First-principles data

According to r²SCAN, tetragonal Hf<sub>2</sub>TiIn (I4/mmm) has an enthalpy of formation of -0.17 eV/atom.
According to r²SCAN+rVV10, NaCu2ZrCl8 (P-1) has an E above hull of 26 meV/atom, a cohesive energy (E<sub>coh</sub>) of 3.71 eV/atom and a ρ<sub>calc</sub> of 3.05 g cm⁻³.